PBEsol+DMFT predicts that MgLaCo2Sb2 in P-3m1 has a largest persistent d-electron local moment in the paramagnet of 0.240 Bohr magnetons, a maximum instantaneous local moment of a d shell of 1.357 Bohr magnetons and a quasiparticle mass enhancement 1/Z of 1.377. PBEsol+DMFT predicts that Zr(Ti) in MgTiFe4 in F-43m (sublattice concentration 1/4) has a largest persistent d-electron local moment in the paramagnet of 1.235 Bohr magnetons and a maximum instantaneous local moment of a d shell of 2.122 Bohr magnetons. PBEsol+DMFT gives Nb2VC3 in P-3m1 a largest persistent d-electron local moment in the paramagnet of 0.179 Bohr magnetons, a maximum instantaneous local moment of a d shell of 1.761 Bohr magnetons and a quasiparticle mass enhancement 1/Z of 1.143. PBEsol+DMFT gives FeCo2B in Pnma (+2.4% isotropic strain within the (010) plane) a largest persistent d-electron local moment in the paramagnet of 2.098 Bohr magnetons and a maximum instantaneous local moment of a d shell of 2.501 Bohr magnetons. PBEsol+DMFT predicts that CuNi in P-3m1 (4 + 4 superlattice) has a largest persistent d-electron local moment in the paramagnet of 0.324 Bohr magnetons, a maximum instantaneous local moment of a d shell of 1.034 Bohr magnetons and a quasiparticle mass enhancement 1/Z of 2.172. PBEsol+DMFT gives Pt7Ni5 in Pmm2 (+1% isotropic strain within the (010) plane) a largest persistent d-electron local moment in the paramagnet of 0.534 Bohr magnetons, a maximum instantaneous local moment of a d shell of 1.058 Bohr magnetons and a quasiparticle mass enhancement 1/Z of 1.816. PBEsol+DMFT gives VZnGa2 (100) in I-4m2 (film 3.6 angstroms in thickness) a largest persistent d-electron local moment in the paramagnet of 2.671 Bohr magnetons and a maximum instantaneous local moment of a d shell of 3.103 Bohr magnetons. PBEsol+DMFT gives Co8Pt in I4/mmm ([110] axis strained uniaxially by +0.5%) a largest persistent d-electron local moment in the paramagnet of 0.759 Bohr magnetons, a maximum instantaneous local moment of a d shell of 1.622 Bohr magnetons and a quasiparticle mass enhancement 1/Z of 2.179. PBEsol+DMFT predicts that SrTiNiAs2 in I-4m2 has a largest persistent d-electron local moment in the paramagnet of 0.079 Bohr magnetons, a maximum instantaneous local moment of a d shell of 1.614 Bohr magnetons and a quasiparticle mass enhancement 1/Z of 1.318. PBEsol+DMFT predicts that Mo2TiCrN4 in Imma has a largest persistent d-electron local moment in the paramagnet of 2.698 Bohr magnetons and a maximum instantaneous local moment of a d shell of 2.963 Bohr magnetons. PBEsol+DMFT gives Sr3CaRu4P4 in I4mm a largest persistent d-electron local moment in the paramagnet of 0.000 Bohr magnetons, a maximum instantaneous local moment of a d shell of 1.415 Bohr magnetons and a quasiparticle mass enhancement 1/Z of 1.048. PBEsol+DMFT predicts that ScCo4Zn in F-43m has a largest persistent d-electron local moment in the paramagnet of 0.559 Bohr magnetons and a maximum instantaneous local moment of a d shell of 1.510 Bohr magnetons. PBEsol+DMFT gives LiRuO3 in C2/m a largest persistent d-electron local moment in the paramagnet of 0.305 Bohr magnetons and a maximum instantaneous local moment of a d shell of 1.706 Bohr magnetons. PBEsol+DMFT gives YFe2Ge2 in I4/mmm (+0.75% isotropic strain within the (001) plane) a largest persistent d-electron local moment in the paramagnet of 0.553 Bohr magnetons, a maximum instantaneous local moment of a d shell of 1.816 Bohr magnetons and a quasiparticle mass enhancement 1/Z of 1.611. PBEsol+DMFT predicts that MnIn in P4/mmm has a largest persistent d-electron local moment in the paramagnet of 3.524 Bohr magnetons and a maximum instantaneous local moment of a d shell of 3.664 Bohr magnetons. PBEsol+DMFT gives NbVBr6 in Fm-3m (pressure: 1 GPa) a largest persistent d-electron local moment in the paramagnet of 2.923 Bohr magnetons and a maximum instantaneous local moment of a d shell of 3.033 Bohr magnetons. PBEsol+DMFT gives Mo2W2S7Te in P3m1 a largest persistent d-electron local moment in the paramagnet of 0.066 Bohr magnetons and a maximum instantaneous local moment of a d shell of 1.749 Bohr magnetons. PBEsol+DMFT gives ordered TaW4.5Mo0.5 in P-3m1 a largest persistent d-electron local moment in the paramagnet of 0.000 Bohr magnetons, a maximum instantaneous local moment of a d shell of 1.710 Bohr magnetons and a quasiparticle mass enhancement 1/Z of 1.006. PBEsol+DMFT gives NbAu in Pmma a largest persistent d-electron local moment in the paramagnet of 0.138 Bohr magnetons, a maximum instantaneous local moment of a d shell of 1.759 Bohr magnetons and a quasiparticle mass enhancement 1/Z of 1.131. PBEsol+DMFT predicts that NbMnRuIr in F-43m (+1% biaxial strain in (111), no Poisson relaxation) has a largest persistent d-electron local moment in the paramagnet of 3.937 Bohr magnetons and a maximum instantaneous local moment of a d shell of 4.041 Bohr magnetons. PBEsol+DMFT predicts that Co3Ag2Cu2 in I4mm has a largest persistent d-electron local moment in the paramagnet of 1.610 Bohr magnetons and a maximum instantaneous local moment of a d shell of 1.841 Bohr magnetons. PBEsol+DMFT predicts that Ta4Ti2C3 in P31m has a largest persistent d-electron local moment in the paramagnet of 0.118 Bohr magnetons, a maximum instantaneous local moment of a d shell of 1.537 Bohr magnetons and a quasiparticle mass enhancement 1/Z of 1.042. PBEsol+DMFT gives ZrMnPt2 in P4/mmm a largest persistent d-electron local moment in the paramagnet of 3.178 Bohr magnetons and a maximum instantaneous local moment of a d shell of 3.420 Bohr magnetons. PBEsol+DMFT gives Mn3FePt2 in P4/mmm (same cell size and shape as Mn3FeNi2) a largest persistent d-electron local moment in the paramagnet of 3.546 Bohr magnetons and a maximum instantaneous local moment of a d shell of 3.707 Bohr magnetons.